r²SCAN gives cubic barium chloride (#225) a unit cell volume of 400.9 Å³, a number of atoms in the cell of 12 and a volume per atom of 33.41 Å³. PBE gives PbSi9 (#160) a unit cell volume (hexagonal axes) of 662.8 Å³ and a number of atoms in the cell of 30. r²SCAN predicts that YbPd2Al3 (#191) has a unit cell volume of 317.0 Å³ and a number of atoms in the cell of 18. PBEsol predicts that W5Cr (#12) has a unit cell volume (12 atoms) of 180.3 Å³. r²SCAN predicts that LiFeF3 (#1) has a unit cell volume of 426.0 Å³ and a number of atoms in the cell of 40. MACE-MPA-0 (machine-learned potential) gives Zr2NiSbP (#194) a unit cell volume of 184.1 Å³ and a number of atoms in the cell of 10. MACE-MPA-0 (machine-learned potential) predicts that HfCo4Ge6 (I-42m) has a unit cell volume of 325.7 Å³ and a number of formula units Z of 2. Stillinger-Weber (force field) predicts that Hg2SSe (#8) has a unit cell volume of 425.2 Å³, a number of formula units Z of 4 and a volume per atom of 26.58 Å³. MACE-MPA-0 (machine-learned potential) predicts that Ba2SrFe2SnO9 (P-3m1) has a unit cell volume of 200.1 Å³, a number of atoms in the cell of 15 and a volume per atom of 13.34 Å³. HSE06+D3 predicts that CuGaGe2P4 (#121) has a unit cell volume (Z = 2) of 300.2 Å³. r²SCAN+rVV10 gives CsAl3F10 (#71) a unit cell volume (Z = 4) of 723.5 Å³. r²SCAN gives Mg3Ga2P4 (#111) a unit cell volume of 190.3 Å³ and a number of formula units Z of 1. MACE-MPA-0 (machine-learned potential) gives MgZnS2 (P-4m2) a unit cell volume of 86.64 Å³ and a number of atoms in the cell of 4. LDA gives ZrSe2 (P-3m1) a unit cell volume of 69.78 Å³ and a number of formula units Z of 1. SevenNet-0 (machine-learned potential) predicts that Sr2HfTiO6 (#25) has a unit cell volume of 134.2 Å³ and a number of formula units Z of 1. rVV10 predicts that Ge3Te4 (R-3m) has a unit cell volume (hexagonal axes) of 614.5 Å³ and a number of formula units Z of 3. HISS predicts that HfTa2Nb3C6 (#123) has a unit cell volume of 133.7 Å³ and a number of formula units Z of 1. PBEsol predicts that Y2ScAl6 (#191) has a unit cell volume of 176.7 Å³ and a number of atoms in the cell of 9. r²SCAN gives aluminum monosulfide (#58) a unit cell volume of 184.7 Å³ and a number of formula units Z of 4. WC gives Al2SbAs (#115) a unit cell volume of 103.6 Å³, a number of formula units Z of 1 and a volume per atom of 25.91 Å³. PBEsol predicts that GaAl2Sb3 (I-4m2) has a unit cell volume (Z = 2) of 349.3 Å³ and a volume per atom of 29.10 Å³. WC predicts that Ni2SSe (#166) has a unit cell volume (hexagonal axes) of 164.3 Å³ and a number of formula units Z of 3. r²SCAN-L predicts that Ca2ScSe3 (#12) has a unit cell volume of 283.4 Å³ and a number of atoms in the cell of 12. BLYP gives TiAg2F8 (P-3m1) a unit cell volume of 168.3 Å³, a number of formula units Z of 1 and a volume per atom of 15.30 Å³.